Computed values

| Crystal | Space group | Method | Result |
|---|---|---|---|
| In2 Sn1 Zr5 | I4/mmm | SevenNet-l3i5 (machine-learned potential) | unit cell volume 358.4 Å³; number of formula units Z 2 |
| Nb2CAs MAX phase | P63/mmc | PBE | unit-cell volume (Z = 2) 115.5 Å³; volume per atom 14.44 Å³ |
| Cl3 In1 | C2/m | BEEF-vdW | cell volume (16 atoms) 465.3 Å³ |
| In2 Se2 Te1 | P61 | r²SCAN+rVV10 | unit cell volume 950.4 Å³; number of atoms in the cell 30 |
| N2 Nb1 Ta1 | Imm2 | PBEsol | volume of the conventional unit cell 85.13 Å³; number of atoms in the cell 8; volume per atom 10.64 Å³ |
| Fe1 O8 S2 Tl1 | C2/m | r²SCAN+U | unit cell volume 369.4 Å³; number of formula units Z 2; volume per atom 15.39 Å³ |
| FePb2Sb | C2/m | r²SCAN+rVV10 | unit cell volume (160 atoms) 4333 Å³; volume per atom 27.08 Å³ |
| In2 Pb1 S4 | Pnma | r²SCAN+rVV10 | unit cell volume 621.6 Å³; number of atoms in the cell 28 |
| Mo8 Ni2 Ta1 | C2/m | PBEsol | volume of the conventional unit cell (22 atoms) 323.6 Å³; volume per atom 14.71 Å³ |
| As1 Pd1 | Pm-3m | r2SCAN | cell volume (Z = 1) 32.26 Å³; volume per atom 16.13 Å³ |
| S | C2/c | LDA | unit-cell volume (8 atoms) 173.1 Å³; volume per atom 21.64 Å³ |
| Hg3 Mg1 S2 Se2 | R3m | r2SCAN | conventional cell volume (hexagonal axes) 521.3 Å³; number of formula units Z 3; volume per atom 21.72 Å³ |
| InGaNAs | R3m | LDA | unit cell volume (hexagonal axes) 440.4 Å³; number of formula units Z 6 |
| AgHgSI | Pmma | AM05 | unit cell volume (Z = 4) 462.0 Å³; volume per atom 28.87 Å³ |
| Al2 Be1 C2 | P63/mmc | r2SCAN | unit cell volume (Z = 2) 101.1 Å³; volume per atom 10.11 Å³ |
| In1 Mg5 Pd1 | P4/mmm | HSEsol | unit cell volume 145.6 Å³; number of atoms in the cell 7 |
| Al2 As3 In3 P2 | R3m | SevenNet-l3i5+D3(BJ) (machine-learned potential) | unit cell volume (hexagonal axes) 752.4 Å³; number of atoms in the cell 30; volume per atom 25.08 Å³ |
| F4 Mn1 Na1 | C2/c | r²SCAN+U+rVV10 | volume of the conventional unit cell 286.3 Å³; number of atoms in the cell 24; volume per atom 11.93 Å³ |
| Bi1 Cl4 La3 O4 | I4mm | PBE | conventional cell volume (24 atoms) 474.3 Å³ |
| Ag1 Cu1 Mg1 S4 Si1 | I-4 | r2SCAN | unit-cell volume 319.8 Å³; number of formula units Z 2 |
| Al2 N7 Sc2 Y3 | I4/mmm | PET-OMat-S+D3(BJ) (machine-learned potential) | unit cell volume 338.6 Å³; number of atoms in the cell 28 |
| PtSi | P4/nmm | TM | conventional cell volume (Z = 2) 56.69 Å³ |
| marcasite-type RuAs2 | Pnnm | WC | cell volume V (Z = 2) 100.0 Å³; volume per atom 16.67 Å³ |
| Pb2 S3 Se1 Zn2 | P3m1 | WC | volume of the unit cell (8 atoms) 210.9 Å³ |
| O4 Si1 Sr2 | I4/mmm | PBEsol | cell volume 167.0 Å³; number of formula units Z 2; volume per atom 11.93 Å³ |
| Cd2ZnSe3 | I-4m2 | PBE+D3(BJ) | cell volume V (Z = 2) 321.9 Å³ |
| 1T-PtS2 | - | rVV10 | volume of the unit cell (Z = 1) 57.30 Å³ |
| NaPdZr2F11 | C2/m | r2SCAN | volume of the conventional unit cell 450.0 Å³; number of formula units Z 2 |
| Cu2 V3 | I4/mmm | r2SCAN | cell volume V 125.4 Å³; number of atoms in the cell 10; volume per atom 12.54 Å³ |
| Bi3 Br1 Se4 | C2/m | GFN1-xTB (tight binding) | volume of the unit cell 804.6 Å³; number of atoms in the cell 32 |
| Bi2 Cu2 O5 | Pbcm | r²SCAN+rVV10 | volume of the conventional unit cell 488.2 Å³; number of atoms in the cell 36; volume per atom 13.56 Å³ |
| Mg1 O3 Zn2 | P63mc | MACE-MPA-0 (machine-learned potential) | unit cell volume (12 atoms) 147.9 Å³; volume per atom 12.33 Å³ |